First-principles data

Crystal; Symmetry; Theory; Result
AgCsO; I4/mmm; DFT-r2SCAN; "unit-cell volume 651.6 Å³; number of formula units Z 8"
Pd2InGa; P4/mmm; TPSS; "volume of the conventional unit cell 64.30 Å³; number of atoms in the cell 4"